Computed values

r2SCAN+SOC run on Y3In5S12 (P2_1/m, #11) finished: r2SCAN gap with the coupling = 1.97 eV
r2SCAN+U run on Sr2Ca2MnFe3O12 (Pm, #6) finished: nearest neighbours (Mn–O) = 1.89 Å, nearest neighbours (Fe–O) = 1.90 Å, nearest neighbours (Ca–O) = 2.38 Å, nearest neighbours (Sr–O) = 2.49 Å
r2SCAN run on CaGa3Al4 (P4/mmm) finished: resistivity from phonons at 300 K (in the basal plane) = 14.28 μΩ cm, resistivity from phonons at 300 K (along c) = 67.17 μΩ cm, electron-phonon coupling constant λ = 0.352, electrons' mean free path at 300 K = 11.24 nm
r2SCAN run on BaPr2ZnO5 (I4/mcm) finished: bulk over shear modulus = 1.88, longitudinal sound speed = 5.56 km/s, transverse sound speed = 3.10 km/s, mean sound speed = 3.45 km/s, Debye temperature = 416 K, minimum lattice thermal conductivity = 1.1 W/(m K)
r2SCAN+U run on Cs2NaMnF6 (I4/mmm, #139) finished: bulk over shear modulus = 1.92, longitudinal sound speed = 3.89 km/s, transverse sound speed = 2.15 km/s, mean sound speed = 2.40 km/s, Debye temperature = 280 K, minimum lattice thermal conductivity = 0.70 W/(m K)
r2SCAN run on Sc4Co2NiGa (R-3m, #166) finished: states at the Fermi level per eV per atom of its element (Sc 3d) = 0.43, states at the Fermi level per eV per atom of its element (Co 3d) = 0.21, states at the Fermi level per eV per atom of its element (Ni 3d) = 0.27, states at the Fermi level per eV per atom of its element (Ga 4s) = 0.013, states at the Fermi level per eV per atom of its element (Ga 4p) = 0.095
r2SCAN run on L10 NiPt (remark: not an altermagnet) finished: spin polarisation of a current along its best direction = 0.00 %, largest altermagnetic splitting = 0.00 eV, mean altermagnetic splitting = 0.000 eV
r2SCAN+rVV10 run on Fddd TiSi2(111) on Immm Li2PdO2(001) finished: shortest distance across = 1.78 Å, interface dipole = 1.85 eV
PBEsol run on Ta2Ru (I4/mmm, #139) finished: resistivity from phonons at 300 K (in the basal plane) = 46.63 μΩ cm, resistivity from phonons at 300 K (along c) = 66.08 μΩ cm, electron-phonon coupling constant λ = 1.748, electrons' mean free path at 300 K = 2.733 nm
r2SCAN+U run on MnVF5 (11-2) (C2/c, #15), top layer 2 F, then F finished: filled surface states above valence top = 0.36 eV, tensile surface stress averaged over directions = 1.0 N/m
HSE06 run on calcite-type FeBO3 (R-3c) finished: spin moment of Fe = 4.10 μB [experiment: ordered moment 4.7 μB (for Fe, 77 K)]
r2SCAN+U run on Bi4Ni2O9 (P2_1/c, #14) finished: bulk modulus = 133 GPa